DFT results

Calculations on AlO6ReRu (P42nm) with r²SCAN yield a total spin moment of 0.00 μB per formula unit.